Nb2C (P4_2/mnm) | r²SCAN | D_calc 7.67 g/cm^3 | signed distance to the hull of all other phases (positive above) 84 meV/atom | cohesive energy of the solid 7.32 eV per atom | total DOS at the Fermi energy 0.48 per eV per atom; vs experiment: Nb2C (hexagonal, P63/mmc): cohesive energy = 8.1 eV per atom (atomization energy from thermochemical data at 298 K); Nb2C (β, hexagonal): density = 7.85 g/cm³ (X-ray density)
Sn2PdNiSr (I-4m2) | r²SCAN | D_calc 7.14 g/cm^3